Simulation summary

Formula, Theory, Remark, Result
I41/amd Sn(100) on P42/mnm CrO2(110), r²SCAN+rVV10, -, work of separation 1.96 J m⁻²; d_min (film–substrate) 2.13 angstrom; work function of the film minus that of the substrate -2.05 eV
C15 YRh₂ (110)/monoclinic ZrS₃ (001), r²SCAN+rVV10, this method failed a lab check: work of separation, work of separation 2.14 J m⁻²
tetragonal ZnGa₂Se₄ (001)/cubic SrN₂O₆ (100), r²SCAN+rVV10, -, work of separation 0.31 J m⁻²; d_min (film–substrate) 2.11 angstrom; interfacial dipole energy -0.07 eV
α-Pt₂Si (100)/monoclinic Ga₄GeO₈ (20-1), r²SCAN+rVV10, this method failed a lab check: work of separation, work of separation 0.52 J m⁻²